Task: estimate the SCAN result for scheelite-type yttrium chromate(V) (remark: other calculations of this phase find no net moment).
Answer: net magnetic moment per f.u. 1.00 μ_B